Computed values

When LuBiS3 (Pnma) is calculated with HSE06 hybrid DFT, the net moment is 0.00 μB/formula unit.
When Fe2Al (I4_1/amd) is calculated with HSE06 hybrid DFT, the total spin moment is 5.42 μB/formula unit.
When PtC2O2Cl2 (P-1) is calculated with r2SCAN+D4, the total spin moment is 0.00 μB/formula unit.
When Ta3Nb2B6 (Amm2) is calculated with r2SCAN meta-GGA, the magnetic moment is 0.00 μB per formula unit.
We ran r2SCAN+rVV10 on PbYO2Br (I4mm) and found that its net moment per formula unit is 0.00 μB.
When CdSnTeO6 (P312) is calculated with HSE06 hybrid DFT, the total magnetic moment per formula unit is 0.00 μB.
When KCaCu2Cl6 (P-1) is calculated with r2SCAN+U+rVV10, the magnetic moment is 1.0 μB/formula unit.
When La2Te5 (Cmcm) is calculated with r2SCAN+rVV10, the net magnetic moment per f.u. is 0.00 Bohr magnetons.
When Sr2FeO2Cl2 (I4/mmm) is calculated with r2SCAN meta-GGA (remark: another spin order may be lower), the magnetic moment is 3.76 μB per formula unit.
When KAu4Ga6 (I4/mmm) is calculated with r2SCAN meta-GGA, the magnetic moment per formula unit is 0.00 μB.
When Lu3V7WSiO24 (P1) is calculated with HSE06 hybrid DFT (remark: the magnetic order is undecided), the total spin moment is 6.00 μB/formula unit.
When Ce3Mn2N6 (I4/mmm) is calculated with r2SCAN meta-GGA, the total spin moment is 0.00 μB/formula unit.
When HoAgSe2 (I4_1/amd) is calculated with RPBE+D3+U (remark: another spin order may be lower), the magnetic moment is 3.59 μB/formula unit.
We ran r2SCAN+rVV10 on Eu2CoO4 (I4/mmm) and found that its net magnetic moment is 12.99 μB per formula unit.
We ran r2SCAN+rVV10 on YbPSe4 (P-1) and found that its total magnetic moment per formula unit is 0.00 μB.
We ran r2SCAN meta-GGA on magnesium silicon arsenide (P-4m2) and found that its magnetic moment is 0.00 μB/formula unit.
When VWO5 (Pmn2_1) is calculated with HSE06 hybrid DFT, the total spin moment per formula unit is 1.00 μB.
When (SCl3)(SO3Cl) (P-1) is calculated with r2SCAN+D4, the magnetic moment per formula unit is 0.00 μB.
We ran r2SCAN+rVV10 on BaFe2Se3 (Pm) and found that its total magnetic moment per formula unit is 0.00 μB.
We ran r2SCAN meta-GGA on Ti2In5 (P4/mbm) and found that its total magnetic moment per formula unit is 0.00 μB.
We ran r2SCAN+U on Ra2AmMoO6 (Fmmm) and found that its magnetic moment is 0.00 μB per formula unit.
When Ca5P8 (C2/m) is calculated with r2SCAN meta-GGA, the net moment is 0.00 μB/formula unit.
When gadolinium(III) oxide (Ia-3) is calculated with LAK, the net moment per formula unit is 0.00 μB.
We ran HSE06 hybrid DFT on PbLa2Ti4O12 (I4/mmm) and found that its net magnetic moment is 0.00 μB/formula unit.